Within r²SCAN+rVV10, Na2LiSnBr6 in #146 is found to have a modulus of the Sn atomic spin moment with SO coupling of 0.24 μ_B.
the Ti5Se4(110) surface in #87 (13.6 Å slab) was studied in DFT (r2SCAN), where its electronic density of states near the Fermi level (within about 0.2 eV) equals 0.668 states/eV per atom.
Within DFT (r2SCAN), LuAl in #57 is found to have an average Bader volume of Lu of 17.8 Å³ and an average Bader volume of Al of 25.7 Å³.
Within DFT (r2SCAN), zeta-Mn2N in #60 is found to have an electronic DOS at the Fermi energy of 0.35 per eV per atom.
Within r²SCAN+rVV10 with HSE06 band edges, N on S's site in MgHg2S3 in Imm2 (site 2b at 0 0.5 0.27, in the growth that favours it most) (remark: further charges may be stable) is found to have a defect formation energy at the valence band maximum (q = +3) of 2.64 eV, a defect formation energy at the valence band maximum (q = +2) of 2.97 eV, a defect formation energy at the valence band maximum (q = +1) of 3.47 eV and a defect formation energy at the valence band maximum (q = -1) of 4.32 eV.
Within r²SCAN+U, NiMn4O8 in #12 is found to have a K/G of 1.60, a longitudinal acoustic velocity of 6.25 km/s, a S-wave velocity VS of 3.65 km/s, an average acoustic velocity of 4.05 km/s, a Debye temperature (ΘD) of 538 K and a lower limit of lattice thermal conductivity of 1.5 W/m·K.
Ca4BiAsO in #107 (absolute temperature 300 K) was studied in DFT (r2SCAN), where its median free path of the heat carriers equals 36 nm, its median vg of heat-carrying phonons equals 2.4 km/s and its median relaxation time τ of the heat carriers equals 14 ps.
Within HISS, ScIn3C3 in P63/mmc is found to have a volume of 15.1 Å^3/atom.
Within r²SCAN+rVV10, amorphous Si₀.₇₂Y₀.₁₈Al₀.₁Ox (remark: a learned potential made the glass) is found to have a glass-limit thermal conductivity at room temperature from Cahill's formula of 1.0 W/m·K, a Cahill-Pohl minimum thermal conductivity at high temperature of 1.2 W/m·K, a longitudinal acoustic (LA) sound velocity vLA of 5.59 km/s and a transverse speed of sound of 3.26 km/s.
Within r²SCAN+rVV10, Rb2As2P in #69 is found to have an EFG tensor eigenvalue Vzz for As of -19.7 ×10²¹ V/m², a quadrupole asymmetry parameter for arsenic of 0.63, an absolute value of eQV_zz/h at the arsenic nucleus of 148 MHz, a highest nuclear quadrupole resonance frequency of arsenic of 78.9 MHz, an EFG tensor eigenvalue Vzz for P of -7.18 ×10²¹ V/m² and a quadrupole asymmetry parameter for phosphorus of 0.84.
Within r²SCAN+rVV10, NaTlGaBr3 in #11 is found to have a ΔE_hull of 81 meV atom⁻¹, an energy of cohesion of 2.90 eV per atom, a theoretical density of 4.89 g/cm3 and a formation energy E_f calculated with spin–orbit coupling (SOC) of -1.040 eV per atom.
Within DFT (r2SCAN), Mn2AlCr3Se8 in #166 is found to have a highest lattice vibrational frequency of 333 1/cm, a highest Γ-point LO phonon wavenumber of 330 1/cm, a ⟨ωph⟩ of 179 1/cm, a first-moment Debye temperature of 343 K, a widest phononic band gap of 8 1/cm and a vibrational energy at 0 K of 33.3 meV atom⁻¹.
When Be4B (P4/nmm) is measured, the shear modulus is 135 GPa (ceramic, contains BeO and BeB2 impurities and some porosity) and the Poisson's ratio is 0.094 (ceramic, 1.5% voids). Within AM05, Be4B in #129 is found to have an effective isotropic shear modulus μ of 152 GPa, a tensile modulus (isotropic) of 335 GPa, a ν_iso of 0.102, an elastic stiffness constant C11 of 378 GPa, an elastic stiffness constant C12 of -14.5 GPa and an elastic stiffness constant C13 of 57.4 GPa.
Sc2IrAl8 in #123 was studied in DFT (r2SCAN), where its shear elastic modulus equals 73.9 GPa, its elastic modulus (E) equals 180 GPa, its Poisson's ratio σ equals 0.21, its theoretical density equals 4.40 g/cm3, its bulk modulus B equals 105 GPa and its universal elastic anisotropy index equals 0.11.
YRu4As2P10 in #1 was studied in SevenNet-l3i5 (machine-learned potential), where its heat of formation equals -0.64 eV per atom.
Within DFT (r2SCAN), GdAl3 in #166 is found to have a heat of formation of -0.44 eV per atom.